Computed values

Si₂SSe₃ [C2/m, #12] (C2/m ordering, 50% unlike pairs) was studied in r2SCAN+D3(BJ), where its formation energy from the elements equals -0.57 eV atom⁻¹.